{"compound": "Si→S substitution at the Ti5Si3(0001)/Si(111) junction interface", "system": "areal density 1.95 × 10¹⁴ cm⁻²", "method": "HSE06 hybrid DFT", "remark": "another sort of site lies lower; a lone dopant may differ; an idealized interface; the same calculation in r2SCAN failed its lab check", "n-type SBH [eV]": 0.61, "SBH for holes [eV]": 0.55}
{"compound": "Ti6WO12", "space_group": "R-3", "method": "r2SCAN meta-GGA", "average volume per atom [Å3/atom]": 10.3}
{"compound": "BaSrAu2P2", "space_group": "P-3m1", "system": "on the lattice of BaSrAg2P2", "method": "r2SCAN meta-GGA", "remark": "without LO-TO splitting", "ω_max(Γ) [cm⁻¹]": 176}
{"compound": "Sr2Bi2O2Te3", "space_group": "C2/m, No. 12", "method": "r2SCAN + spin-orbit coupling", "remark": "The undoped crystal's own electrons and holes change the coefficient by 10 μV/K or more up to 10¹⁹ per cm³ at 900 K, and the second set's often at heavier doping and lower temperature too. Those values hang on the gap, and on giving electrons and holes the same relaxation time. r2SCAN usually makes a gap too narrow. HSE06 gives these bands a gap of 0.84 eV", "Seebeck coefficient α at 600 K without doping [uV/K]": 207, "Seebeck coefficient α at 900 K without doping [uV/K]": 164}
{"compound": "Co3Ir2", "space_group": "R-3m, No. 166", "method": "r2SCAN meta-GGA", "average volume per atom [Å3/atom]": 12.6}
{"compound": "sulvanite Cu3NbTe4", "method": "r2SCAN+rVV10", "K0 [GPa]": 38}
{"compound": "Ba5CrN5", "space_group": "C2/m", "system": "Ba and Cr on each other's sites, charge: 0", "method": "r2SCAN+rVV10", "remark": "ends as another defect, in which an exchanged atom lies far from the site that it was given", "ΔE for site exchange of a nearby atom pair [eV]": 5.76}
{"compound": "alpha-iodic acid", "experiment": "longitudinal speed of sound 2.4 km/s (α, single crystal)", "method": "r2SCAN+rVV10", "Pugh ratio (K/G)": 1.37, "vl [km/s]": 3.43, "transverse elastic wave velocity vt [km/s]": 2.09, "average speed of sound [km/s]": 2.30, "T_Debye [K]": 300, "minimum lattice contribution to the thermal conductivity [W m⁻¹ K⁻¹]": 0.81}
{"compound": "Zr3Bi", "space_group": "I-4, No. 82", "method": "r2SCAN meta-GGA", "Zr 4d projected DOS at the Fermi level (states/eV per Zr atom)": 0.68, "Bi 6s projected DOS at the Fermi level (states/eV per Bi atom)": 0.008, "Bi 6p projected DOS at the Fermi level (states/eV per Bi atom)": 0.080}
{"compound": "La11Zn4In9", "space_group": "Cmmm, No. 65", "method": "r2SCAN meta-GGA", "ΔEf [eV per atom]": -0.56}
{"compound": "V4Be2C5", "space_group": "R-3m, No. 166", "method": "r2SCAN meta-GGA", "D_calc [g/cm³]": 5.04, "decomposition energy ΔEd (compound minus competing phases) [meV atom⁻¹]": 123, "cohesive energy (E_coh) [eV per atom]": 6.25, "density of states at the Fermi level [per eV per atom]": 0.37}
{"compound": "La3CoGa3Si2", "space_group": "P-62m, No. 189", "method": "r2SCAN meta-GGA", "remark": "metallic, and in good metals electrons carry most of the heat", "Pugh ratio (K/G)": 1.98, "vl [km/s]": 4.40, "transverse elastic wave velocity vt [km/s]": 2.42, "average speed of sound [km/s]": 2.69, "T_Debye [K]": 288, "minimum lattice contribution to the thermal conductivity [W m⁻¹ K⁻¹]": 0.66}